DFT results

Formula; Symmetry; Case; Method; Result
SnAlAuTe4; #82; temperature: 300; r²SCAN+rVV10; "maximum directional lattice thermal conductivity at 300 K from the Boltzmann transport equation with r2SCAN 0.94 W/(m K); average LTC at 300 K excluding isotope scattering, from r2SCAN Boltzmann transport calculations 0.88 W/(m K); 4-phonon to total scattering rate ratio for heat-carrying modes (phonon BTE, r2SCAN, 300 K) 21.8 %; mean free path above which phonons carry half of the heat at 300 K (Boltzmann transport, r²SCAN) 48.8 nm; lattice contribution to the thermal conductivity along a at 300 K (Boltzmann transport, r2SCAN functional) 0.94 W/(m K); phonon thermal conductivity along b at 300 K from r²SCAN Boltzmann transport calculations 0.94 W/(m K)"
BeZn3S4; #160; -; r2SCAN meta-GGA; "maximum directional lattice thermal conductivity at 300 K from the Boltzmann transport equation with r2SCAN 19.30 W/(m K); r2SCAN gain in phonon thermal conductivity at 300 K with all elements monoisotopic 7.0 %"